Computed values

According to r2SCAN, Pt2Te (space group P63/mmc) has a mean Pt on-site force constant of 150 N/m and a mean Te on-site force constant of 137 N/m.
At the r2SCAN level, yttrium tin phosphide (Y₅Sn₃P) (space group P6₃/mcm, no. 193) shows a wavelength of the dip in reflectivity of 400 nm and a reflectance at the dip minimum of 38 %.
According to HISS, Sn₃HfS₅Se₃ (space group Pm, no. 6) has a theoretical minimum vertical band gap of 1.935 eV and a direction-averaged hole mass mh (harmonic mean) of 0.421 m0.
According to r2SCAN, vanadium tin antimonide (VSnSb) (space group Fddd, no. 70) has a logarithmic derivative of the magnetic moment with respect to volume of 8.93 and a bulk modulus under hydrostatic loading of 72.3 GPa.
According to r2SCAN+rVV10, amorphous Ge₂₅Se₇₀S₅ (remark: a learned potential made the glass; its conductivities tend to be high) has a κ_min (Cahill-Pohl, 300 K) of 0.23 W/(m·K), a glass-limit thermal conductivity from Cahill's formula for T ≫ ΘD of 0.23 W/(m·K), a longitudinal acoustic velocity of 2.00 km/s and a transverse speed of sound of 1.08 km/s.
At the the study of a defect (r2SCAN, against HSE06's band edges) level, an Oᵢ center in orthorhombic Ta₃N₅ shows a mid-gap defect formation energy in the most favourable chemical-potential limit of 3.06 eV and an energy to form the interstitial from its elemental reservoir at a mid-gap Fermi level of -0.76 eV.
According to PBEsol, NbRuIrMo intermetallic (space group Pmmm, no. 47) has a Poisson's ratio (Voigt–Reuss–Hill average) of 0.320, a longitudinal wave speed cL in a polycrystal of 5.806 km/s, a polycrystalline transverse sound velocity of 2.985 km/s and a ΘD (elastic) of 404.0 K.
According to r2SCAN, Ca₂BaSbN (space group P6₃/mmc, no. 194) has a magnetic moment of 0.00 μ_B/atom.
According to r2SCAN, Co₅Rh₂ intermetallic (space group C2/c, no. 15) has an average volume per atom of 11.8 A^3/atom.
According to r2SCAN, GaCuSi₂O₆ (space group R3, no. 146) has an E_form of -2.20 eV/atom.
At the r2SCAN level, Hg₂CuTeO₆ (space group C2/m, no. 12) shows an E_form of -0.72 eV/atom.
At the vdW-DF3-opt2 level, cesium samarium cadmium selenide (CsSmCdSe₃) (space group Cmcm, no. 63) shows an E_form of -1.39 eV/atom.
According to HSE06, C₅H₃CuN₅O₂ (space group C2/c, no. 15) has a theoretical band gap Eg of 2.96 eV.
According to r2SCAN+rVV10, Sc3BiSb2 (space group C2/c) has a free-carrier plasma energy without interband screening of 2.66 eV, a ħω of the lowest plasmon of 15.57 eV, an absorptance averaged over the solar spectrum in the opaque limit of 55 %, a daylight transmittance of a 10 nm film of 27 %, a hyperbolic window width of 0.00 eV and an avg. Im ε_inter for λ from 800 to 2500 nm of 12.
At the PET-OMAD-S (machine-learned potential) level, WTaSi₂As₂ (space group P4mm, no. 99) shows a bulk modulus B0 of 167 GPa.
At the r2SCAN shifted to the HSE06 gap level, LaCuO2 (space group P63/mmc) shows a static index of refraction (electronic only) of 2.03, an electronic part of the relative permittivity (εel) of 4.14, an optical constant n at 589 nm of 2.11, a long-wavelength birefringence of 0.118, a Δn(589 nm) of 0.150 and a Vd of 17.